Simulation summary

Calculations on Cu$_3$SrS$_3$O [Pm] with HSE06 yield a unit cell volume of 158.1 Å³ and a number of atoms in the cell of 8.